First-principles data

formula; space group; case; method; computed Eg^dir [eV]
Ge2C3; I-4m2, No. 119; on the lattice of Si2C3; HSE; 1.778
Zn3In2Se6; R3; +2.25% uniaxial strain along [11-20]; WC; 0.784
WOBr4; I4, No. 79; -; B3PW91; 2.139
HgCdMgS3; -; (010) slab, about 8 Å thick ({100} on the underlying tetragonal axes), with Te for the outermost S; HISS; 1.832